- Ba3SiO (space group Pm-3m): r²SCAN+rVV10 ΔH_f -1.41 eV/atom